Calculated properties

Within LDA, BiInNi2O6 (space group R3) is found to have a N(E) within ~0.4 eV of EF of 0.466 states/eV per atom.

Bi2FeTiO6 (space group P1) (at 300 K) was studied in r²SCAN+U, where its a-axis phonon thermal conductivity κph equals 2.5 W/(m K), its lattice contribution to the b-axis thermal conductivity equals 2.3 W/(m K) and its lattice thermal conductivity κl in the c direction equals 2.2 W/(m K).

Cs2PbMnCl6 (space group Fm-3m, cubic) was studied in r²SCAN+U+rVV10, where its magnetic moment per atom equals 0.00 μ_B/atom.

Within a search for hops corrected in HSE06 (with a learned potential, which alone relaxed some or all structures), Ca3Dy2Ge3O12 garnet (ion: H, by: interstitial, directions: 3) is found to have a HSE06 3D percolation barrier for interstitial H migration of 0.84 eV.

InMn2Rh3 (space group P4/mmm, tetragonal) (uniaxial strain ε = -0.8% along [001]) was studied in PBEsol, where its mean ε_trans equals 0.291 %.

Within r²SCAN, CaNiIn2 (space group Cmcm, orthorhombic) is found to have a temperature coefficient of resistivity at room temperature of 0.35 % per K, a 77 K resistivity of 2.8 micro-ohm cm, a 8 nm wire resistivity at room temperature along the best of three axes of 22 micro-ohm cm, a current-weighted MFP at room temperature of 10 nm, a τ_Drude (300 K) of 15 fs and an electronic contribution to the thermal conductivity at room temperature (Wiedemann–Franz law) of 49 W/(m K).

Within r²SCAN, BaAu4In2 (space group I4/mmm, tetragonal) is found to have a partial DOS of Ba 5d states at EF per eV and Ba atom of 0.42, a partial DOS of Au 5d states at EF per eV and Au atom of 0.064, a partial DOS of In 5s states at EF per eV and In atom of 0.065 and a partial DOS of In 5p states at EF per eV and In atom of 0.39.

Within r²SCAN+rVV10, C5H6ClN3O (space group P2_1/c, monoclinic) is found to have an E above hull of 252 meV per atom, a crystal binding energy relative to isolated atoms of 4.67 eV/atom and a density of 1.66 g/cm3.

The (11-20) surface of AlSnS2 (space group R-3m) (3.5 Å film) was studied in PBEsol (remark: doubtful), where its work function equals 4.90 eV.

CsKTi2Br8 (space group P-1, triclinic) was studied in HSE06, where its largest sphere-integrated Ti moment magnitude equals 0.83 Bohr magnetons.

ZnSe (110) covered by LaSi2 was studied in r²SCAN with HSE06 band edges (remark: this method failed a lab check: a barrier's change between two contacts on one III–V crystal; this method failed a lab check: a barrier's change between two nitrides or other such compounds on Si or Ge), where its n-type SBH equals 1.07 eV and its p-type SBH equals 1.22 eV.

Within HSE06, Rb3PbIn3O8 (space group R-3m, rhombohedral) is found to have a theoretical E_gap of 3.04 eV.

LiGd2RuO6 (space group P2_1/c, monoclinic) was studied in r²SCAN, where its magnetic moment per atom equals 0.00 μ_B/atom.

Within PBEsol+SOC, half-Heusler MgPdSb (space group F-43m, cubic) is found to have a bulk resistivity at room temperature of 11.0 micro-ohm cm.

Within r²SCAN, cubic Laves phase ThRu2 is found to have a thorium electric field gradient (Vzz) of -1.57 ×10²¹ V/m², an EFG asymmetry parameter η at the Th site of 0.00, an unsigned quadrupole coupling constant (QCC) of Th of 118 MHz, a highest ν_NQR(Th) of 35.5 MHz, a ruthenium electric field gradient (Vzz) of -7.22 ×10²¹ V/m² and an EFG asymmetry parameter η at the Ru site of 0.00.

Ti3Pd2CdO (space group Fd-3m, cubic) was studied in r²SCAN, where its magnetic moment per atom equals 0.00 μ_B/atom.

ScSbO4 (space group P21/c) was studied in r²SCAN shifted to the HSE06 gap, where its refractive index n for 589 nm light polarised at 32° to the c axis equals 1.96, its n (E ∥ b, λ = 589 nm) equals 1.97 and its refractive index at 589 nm for light polarized at 54° to a equals 2.06.

Within r²SCAN with HSE06 band edges, H_{i} in CaSc2TiO6 (space group R3, rhombohedral) (at the defect's most favorable μ limit) is found to have an E_form (EF at midgap) of 0.45 eV.

H_{i} in TiSn7O16 (space group Immm, orthorhombic) was studied in r²SCAN with HSE06 band edges (remark: further charges may be stable), where its number of unpaired electrons in the +1 charge state equals 0.00 and its number of unpaired electrons in the 0 charge state equals 1.

RbTmSnCl6 (space group P312, trigonal) was studied in r²SCAN+rVV10, where its conduction-band effective mass equals 2.70 mₑ.

Within r²SCAN+SOC, electron transport in Bi2AsS2 (space group C2/m, monoclinic) (remark: The undoped crystal's own electrons and holes change the coefficient by 10 μV/K or more up to 10¹⁹ per cm³ at 300 K, up to 10²⁰ at 600 K and up to 10²⁰ at 900 K, and the second set's often at heavier doping and lower temperature too. Those values hang on the gap, and on giving electrons and holes the same relaxation time. r2SCAN usually makes a gap too narrow. HSE06 gives these bands a gap of 0.12 eV) is found to have a thermopower at 900 K for a doping level of 1e+18 cm⁻³ of -49 μV/K, a thermopower at 900 K for a doping level of 1e+19 cm⁻³ of -68 μV/K, a thermopower at 900 K for a doping level of 1e+20 cm⁻³ of -154 μV/K and a thermopower at 900 K for a doping level of 1e+21 cm⁻³ of -80 μV/K.

Within r²SCAN, SrPd2O4 (space group I4_1/a, tetragonal) is found to have an elastic stiffness C16 of 18.5 GPa.

Ga3BAs4 (space group Cm, monoclinic) was studied in SevenNet-l3i5+D3(BJ) (machine-learned potential), where its cell volume per atom equals 19.8 Å³ per atom.

Within r²SCAN, BaSr2Cu2 (space group P4/mbm, tetragonal) is found to have an unsigned quadrupole coupling constant (QCC) of Sr of 33.6 MHz, a highest ν_NQR(Sr) of 5.59 MHz, a copper electric field gradient (Vzz) of -2.12 ×10²¹ V/m², an EFG asymmetry parameter η at the Cu site of 0.25, an unsigned quadrupole coupling constant (QCC) of Cu of 11.3 MHz and a highest ν_NQR(Cu) of 5.70 MHz.